First-principles data

Formula; Space group; Functional; Remark; Result
ZnCd2CaTe4; R3m, no. 160; LDA; -; unit cell volume (hexagonal axes, Z = 3) 808.9 Å³
hexagonal ZnTe; P6_3mc, no. 186; PBEsol; -; "unit cell volume (4 atoms) 111.8 Å³; volume per atom 27.96 Å³"
NaN3; R-3m; MS1; -; cell volume (hexagonal axes, 12 atoms) 175.1 Å³
BiZnF7; Imma; r2SCAN+rVV10; -; "volume of the unit cell 559.4 Å³; number of atoms in the cell 36"
Ni8MoV; P4/m, no. 83; HSE06; -; "volume of the unit cell 109.9 Å³; number of formula units Z 1"
W3V4; I4/mmm, no. 139; PBEsol; -; unit cell volume (14 atoms) 197.4 Å³
V2CN; Amm2, no. 38; r2SCAN+rVV10; -; "unit cell volume (Z = 6) 226.5 Å³; volume per atom 9.439 Å³"
GaAlS2Te; Cm, no. 8; PBEsol; -; "unit cell volume 242.7 Å³; number of formula units Z 2"
rutile ZnF2; P42/mnm; r²SCAN; -; "unit cell volume 69.18 Å³; number of atoms in the cell 6"
Zn2CdMg2Se5; Imm2, no. 44; MACE-MPA-0 (machine-learned potential); -; "unit-cell volume 526.3 Å³; number of atoms in the cell 20; volume per atom 26.32 Å³"
RuFrCl2F4; P-1, no. 2; HSE06; not the ground state; unit cell volume (8 atoms) 196.5 Å³
Al8Mn3O18; R-3, no. 148; r²SCAN; -; "conventional cell volume (hexagonal axes) 752.6 Å³; number of formula units Z 3; volume per atom 8.650 Å³"
RuP4; C222_1, no. 20; SevenNet-0 (machine-learned potential); -; "cell volume (20 atoms) 312.9 Å³; volume per atom 15.65 Å³"
AsPSe3; C2/m, no. 12; rev-vdW-DF2; -; "cell volume 460.4 Å³; number of formula units Z 4"
Pt6ZrLi; P4/mmm, no. 123; PBE; -; unit cell volume (Z = 1) 124.6 Å³
TiTb2O5; Pnma, no. 62; r2SCANh; -; "unit cell volume 431.0 Å³; number of formula units Z 4"
CoFe2O4; Imma; BEEF-vdW; -; "unit cell volume (Z = 4) 297.9 Å³; volume per atom 10.64 Å³"
Lu2S2Te; Immm, no. 71; MACE-MPA-0 (machine-learned potential); -; "cell volume V (Z = 2) 279.9 Å³; volume per atom 27.99 Å³"
AlW2Zr3C2; P3m1, no. 156; SCAN; -; "conventional cell volume 127.0 Å³; number of atoms in the cell 8; volume per atom 15.87 Å³"
Mo3Ti5; Pmm2, no. 25; r2SCAN+SOC; -; "unit cell volume 130.8 Å³; number of atoms in the cell 8"
CdB2GeO6; R-3, no. 148; r²SCAN; -; "volume of the conventional unit cell (hexagonal axes) 290.8 Å³; number of formula units Z 3"
WMo; Imma; PET-OMat-S (machine-learned potential); -; unit cell volume (8 atoms) 127.8 Å³
ZnMnTeO6; P312; r2SCAN+U; -; "unit-cell volume 96.57 Å³; number of formula units Z 1"
MnTlO4; Pnma, no. 62; r2SCAN+U; -; "cell volume V (24 atoms) 374.9 Å³; volume per atom 15.62 Å³"